compound; symmetry; method; result
PbCdO2; P4mm; rev-vdW-DF2; "cell volume V (4 atoms) 71.31 Å³; volume per atom 17.83 Å³"
Mg2HgZnSe4; P4mm; PBEsol; "volume of the unit cell 170.3 Å³; number of formula units Z 1"
Au4Pd2Pu; I4/mmm; r2SCAN; "volume of the unit cell (Z = 2) 263.2 Å³; volume per atom 18.80 Å³"
PbZnPSb; I212121; PBEsol; "unit cell volume 440.2 Å³; number of formula units Z 4"
Ag2IrY3; P-3m1; HSE06; "volume of the conventional unit cell (6 atoms) 134.3 Å³; volume per atom 22.39 Å³"
Sn2ZrHfS8; P2/m; rev-vdW-DF2; "unit-cell volume 273.1 Å³; number of atoms in the cell 12; volume per atom 22.76 Å³"
Rh2Ba8AsP; P-1; PBEsol; "unit-cell volume 549.4 Å³; number of formula units Z 1; volume per atom 45.79 Å³"
SiGe; P3m1; GFN1-xTB (tight binding); volume of the conventional unit cell (12 atoms) 278.2 Å³
GaRh2YSi; P4/nmm; r2SCAN; "unit cell volume (10 atoms) 169.2 Å³; volume per atom 16.92 Å³"
Rb2SbBr6; Fm-3m; r²SCAN+rVV10; "unit cell volume 1194 Å³; number of formula units Z 4"
Sn4Ge3C; P-43m; PBEsol; "volume of the unit cell 199.6 Å³; number of atoms in the cell 8"
Zr3Ge3N8; R3; r2SCAN; "volume of the conventional unit cell (hexagonal axes) 537.4 Å³; number of formula units Z 3; volume per atom 12.80 Å³"
In3NPAs; P3m1; PET-OMat-S (machine-learned potential); "cell volume 142.6 Å³; number of formula units Z 1"
CaGeN2; I-42d; HSE06+D3; "volume of the unit cell 202.4 Å³; number of formula units Z 4; volume per atom 12.65 Å³"
Ta20W4AsS3; P4mm; r2SCAN; "conventional cell volume (28 atoms) 490.8 Å³; volume per atom 17.53 Å³"
Hg9Cd9Zn2Te4S16; P-4; r²SCAN+rVV10; "conventional cell volume 1046 Å³; number of atoms in the cell 40; volume per atom 26.16 Å³"
In6C3Te2S; Cm; PBE; "volume of the conventional unit cell (Z = 2) 585.0 Å³; volume per atom 24.38 Å³"
Ag; Fm-3m; LDA; "unit-cell volume 64.80 Å³; number of atoms in the cell 4"
Al3GaInP5; Imm2; PBEsol; "unit-cell volume 425.9 Å³; number of formula units Z 2"
LiGe2SbTe4; Cmmm; r²SCAN+rVV10; conventional cell volume (16 atoms) 431.7 Å³
LuHBr2; P63/mmc; rVV10; "unit cell volume (8 atoms) 170.8 Å³; volume per atom 21.35 Å³"
Fe3Zr8Ge; P422; PBEsol; cell volume (Z = 1) 220.1 Å³
SnZr2Y; Cmcm; r2SCAN; "unit cell volume 411.8 Å³; number of atoms in the cell 16; volume per atom 25.74 Å³"
CoPd; Pm; PBEsol; "unit-cell volume 101.8 Å³; number of atoms in the cell 8"
Pb5Si3; Amm2; r2SCAN; conventional cell volume (Z = 2) 517.6 Å³
Mo15HoC8; P1; r2SCAN; unit cell volume (Z = 1) 306.2 Å³
wurtzite CdS; P63mc; Stillinger-Weber (force field); "unit cell volume 99.33 Å³; number of formula units Z 2"
InMgSr3; Cmcm; r²SCAN+SOC; "conventional cell volume 775.4 Å³; number of formula units Z 4; volume per atom 38.77 Å³"
Pd4Cu; Fmmm; HSE06; "cell volume V 287.9 Å³; number of formula units Z 4"
LiNO3; R-3c; rVV10; cell volume (hexagonal axes, Z = 6) 285.6 Å³
SrYLuF8; C2; HSE06; unit-cell volume (22 atoms) 290.5 Å³
In2GaBN4; Pm; PET-MAD-S 1.6 (machine-learned potential); "unit cell volume 96.05 Å³; number of atoms in the cell 8; volume per atom 12.01 Å³"